rev-vdW-DF2 run on SnSe₂ (R-3m) finished: unit cell volume (hexagonal axes) = 248.2 Å³, number of formula units Z = 3, volume per atom = 27.58 Å³